When YAu2Al3 (space group P6/mmm) is calculated with LDA, the conventional cell volume is 107.5 Å³, the number of atoms in the cell is 6 and the volume per atom is 17.92 Å³.